compound; space group; functional; remark; formation energy per atom [eV/atom]; observed
orthorhombic SnGeSc4Te8; C222, No. 21; rSCAN; doubtful: it includes the strain energy of another functional's geometry; -1.0; -
SrMn2As2; P-3m1; hybrid DFT (HSE06); -; -1.0; -
hexagonal Fe3SnGe2; P6/mmm, No. 191; DFT (r2SCAN); -; 0.0; -
orthorhombic Al4N2PAs; Pmm2, No. 25; SG4; doubtful: it includes the strain energy of another functional's geometry; -0.1; -
orthorhombic Co10Au2In3Bi; Pmmm, No. 47; MACE-MPA-0 (machine-learned potential); -; 0.3; -
triclinic Ti8O13; P-1, No. 2; hybrid DFT (HSE06); -; -3.1; -
Pd8Cu; I4/mmm; DFT (r2SCAN); -; 0.0; -
Pb2AlNbO6; Fm-3m; DFT (r2SCAN); -; -2.4; -
orthorhombic Pd4Ag2Hg; Immm, No. 71; r2SCAN-L; -; -0.1; -
Ti2ReAl3; P63/mmc; DFT (r2SCAN); -; -0.4; -
triclinic molybdenum pentachloride; P-1, No. 2; r2SCAN+U+rVV10; -; -0.9; MoCl5 (C2/m): formation enthalpy -126 kcal/mol (298 K)
Na2SnF6; P-31m; DFT-PBEsol; -; -2.7; -